First-principles data

ZrW2S2Se4 in #164 | r2SCAN+rVV10 | cell volume V (Z = 1) 189.7 Å³
PbO2 (lead dioxide) in #164 | optB86b-vdW | cell volume V (3 atoms) 44.49 Å³
HfAl2 in #227 | PET-OMat-S (machine-learned potential) | cell volume V 416.0 Å³ | number of atoms in the cell 24
MoGe2C3 in P3m1 | OFR2 | cell volume V 73.87 Å³ | number of formula units Z 1 | volume per atom 12.31 Å³